Calculated properties

r2SCAN+rVV10 run on PrBi in Fm-3m finished: formation energy = -1.22 eV/atom; vs experiment: formation enthalpy = -47.8 kcal/mol, or -1.04 eV/atom (NaCl type)
mBEEF run on HfCuIn in P63mc finished: formation energy = -0.24 eV/atom
DFT (r2SCAN) run on KTl(CN)4 in I41/a finished: formation energy = 0.34 eV/atom
DFT (r2SCAN) run on Li2AlH5 in Cmcm finished: formation energy = -0.28 eV/atom
DFT (r2SCAN) run on MnSnO4 in I41md finished: formation energy = -1.87 eV/atom
DFT (r2SCAN) run on Ta5AuS in F-43m finished: formation energy = -0.39 eV/atom
DFT (LDA) run on CsMgAuS2 in Cmme (remark: doubtful: it includes the strain energy of another functional's geometry) finished: formation energy = -1.12 eV/atom
DFT (r2SCAN) run on Tm2Zn17 in P63/mmc finished: formation energy = -0.26 eV/atom
DFT (r2SCAN) run on BaYPd2P2 in P-3m1 finished: formation energy = -1.26 eV/atom
DFT (r2SCAN) run on Sc2TiPt9 in P4/mmm finished: formation energy = -1.07 eV/atom
DFT (r2SCAN) run on CaMg3(CO3)4 in R32 finished: formation energy = -2.26 eV/atom; vs experiment: formation enthalpy = -4529.6 kJ/mol, or -2.3473 eV/atom (huntite, 298.15 K)
DFT (r2SCAN) run on Sr2CaTi3O9 in P4/mmm finished: formation energy = -3.43 eV/atom
r2SCAN+D4 run on ordered Bi2Te1.5S1.5 in Pmn21 (remark: doubtful: it includes the strain energy of another functional's geometry) finished: formation energy = -0.31 eV/atom
DFT (r2SCAN) run on DyCo6Ge6 in P6/mmm finished: formation energy = -0.20 eV/atom
DFT (LDA) run on HgZn5Te6 in C222 (remark: doubtful: it includes the strain energy of another functional's geometry) finished: formation energy = -0.33 eV/atom
OFR2 run on ordered Zn0.5Cd0.5Se0.25S0.75 in P1 finished: formation energy = -0.70 eV/atom
hybrid DFT (HSE06) run on cementite-type Pd3Si finished: formation energy = -0.74 eV/atom; vs experiment: formation enthalpy = -253 kJ/mol (298 K)
r2SCAN+rVV10 run on Sc3Te4 in R3m finished: formation energy = -1.37 eV/atom
BEEF-vdW run on AgSc2CSn in P4/mmm finished: formation energy = -0.32 eV/atom
r2SCAN+U run on monoclinic bismuth chromite finished: formation energy = -1.85 eV/atom
r2SCAN+rVV10 run on LaZn3As3 in P63/m finished: formation energy = -0.65 eV/atom
DFT (r2SCAN) run on Hf(SO4)2 (hafnium sulfate) in Pnma finished: formation energy = -2.06 eV/atom
r2SCAN+rVV10 run on CsSc4O2N3 in R-3m finished: formation energy = -2.49 eV/atom
DFT (r2SCAN) run on Cs2Cu3HfF12 in R-3m finished: formation energy = -2.77 eV/atom